Within r²SCAN, intermetallic Y₄RuIr₃ (P4/mmm) is found to have a states at Fermi level with spin-orbit coupling of 0.34 per eV per atom and a cohesive energy with spin-orbit coupling of 5.91 eV/atom.

Within r2SCAN shifted to the HSE06 gap, NaAlO2 (Pna21) is found to have a refractive index at 589 nm (along a) of 1.57, a refractive index at 589 nm (along b) of 1.56 and a refractive index at 589 nm (along c) of 1.57. In experiments on it, the refractive index is 1.566 (at 589 nm).